Compound  Symmetry  System  Method  MLIP migration energy for vacancy-mediated Li diffusion along the most favorable pathway [eV]
Li2FeO2  C2/m  ion: Li, by: vacancy, directions: 1  a learned potential (on structures that it relaxed and DFT didn't)  0.26